formula	symmetry	method	remark	result
Sr3IrO6	P21/c	DFT-r2SCAN	-	volume of the conventional unit cell (20 atoms) 293.6 Å³
AgGa7Si8O28	P1	DFT-r2SCAN	-	volume of the conventional unit cell (Z = 1) 488.0 Å³; volume per atom 11.09 Å³
WPdP8	P2/c	DFT-r2SCAN	-	volume of the conventional unit cell (Z = 2) 338.0 Å³
Ga2SiF6	Fm-3m	r2SCAN+rVV10	-	volume of the conventional unit cell (36 atoms) 510.1 Å³
α-CsPbI3	Pm-3m	DFT-r2SCAN	-	volume of the conventional unit cell (5 atoms) 256.0 Å³; volume per atom 51.19 Å³
Nb2PtAl3	P63/mmc	DFT-PBEsol	-	volume of the conventional unit cell 184.8 Å³; number of formula units Z 2; volume per atom 15.40 Å³
Ir	-	SCAN	-	volume of the conventional unit cell 54.35 Å³; number of atoms in the cell 4; volume per atom 13.59 Å³
Ti4Al3Ru	Im-3m	DFT-r2SCAN	doubtful	volume of the conventional unit cell (Z = 2) 249.7 Å³
Tl2NiCoCl6	P21/c	r2SCAN+U+rVV10	-	volume of the conventional unit cell 451.4 Å³; number of formula units Z 2; volume per atom 22.57 Å³
ZnAuScO4	R3m	MACE-MPA-0 (machine-learned potential)	-	volume of the conventional unit cell (hexagonal axes) 273.9 Å³; number of atoms in the cell 21; volume per atom 13.04 Å³
TiGe3O8	C2/m	DFT-PBE	-	volume of the conventional unit cell (24 atoms) 240.1 Å³; volume per atom 10.00 Å³
MnCoBiSb3	Pm	DFT-PBE	-	volume of the conventional unit cell (Z = 1) 132.9 Å³
SnPtTe4	C2/m	rev-vdW-DF2	-	volume of the conventional unit cell 346.5 Å³; number of atoms in the cell 12; volume per atom 28.88 Å³
KAg3VTe4	R3m	r2SCAN+rVV10	-	volume of the conventional unit cell (hexagonal axes, Z = 3) 839.4 Å³; volume per atom 31.09 Å³
SnP2S6	R3	vdW-DF2	-	volume of the conventional unit cell (hexagonal axes) 685.0 Å³; number of formula units Z 3
orthorhombic CaTiO3	Pnma	DFT-PBE	-	volume of the conventional unit cell (Z = 4) 228.9 Å³
Sn3TeS2Se3	P3m1	optB88-vdW	-	volume of the conventional unit cell 239.1 Å³; number of formula units Z 1
Ca2Ta(PO4)3	Fddd	DFT-r2SCAN	-	volume of the conventional unit cell 1610 Å³; number of atoms in the cell 144
C2N2O6S2	C2/c	rVV10	-	volume of the conventional unit cell 621.3 Å³; number of atoms in the cell 48
Au4Ag3Cd2	C2/m	SevenNet-l3i5 (machine-learned potential)	-	volume of the conventional unit cell 336.2 Å³; number of atoms in the cell 18
ZrSn2S5Se	Cm	r2SCAN+rVV10	-	volume of the conventional unit cell 427.8 Å³; number of formula units Z 2
full-Heusler Fe2TiSi	-	DFT-r2SCAN	-	volume of the conventional unit cell (Z = 4) 179.5 Å³
B2 CoAl	-	MS2	-	volume of the conventional unit cell 22.62 Å³; number of atoms in the cell 2
BaHfSb2O8	C2/m	DFT-r2SCAN	-	volume of the conventional unit cell (Z = 2) 407.5 Å³
SrMg2P2O8	R3m	DFT-HSE06	-	volume of the conventional unit cell (hexagonal axes, Z = 3) 436.0 Å³
Ti2NbBi	P42/mmc	DFT-PBEsol	-	volume of the conventional unit cell (Z = 2) 146.1 Å³
1T-TiSe2	P-3m1	PBE+D3(BJ)	-	volume of the conventional unit cell (Z = 1) 61.58 Å³
CsHoZnTe3	Cmcm	DFT-PBE	-	volume of the conventional unit cell (24 atoms) 897.4 Å³
NaLaAl4Si4	P-3m1	DFT-r2SCAN	-	volume of the conventional unit cell 216.5 Å³; number of atoms in the cell 10
TlAg8Mg16Ga7S32	P-42m	r2SCANh	-	volume of the conventional unit cell 1427 Å³; number of atoms in the cell 64
ZrTiO4	C2/m	MACE-MPA-0 (machine-learned potential)	-	volume of the conventional unit cell (24 atoms) 332.6 Å³
CaCdVO3Te	P1	DFT-r2SCAN	-	volume of the conventional unit cell 1443 Å³; number of atoms in the cell 70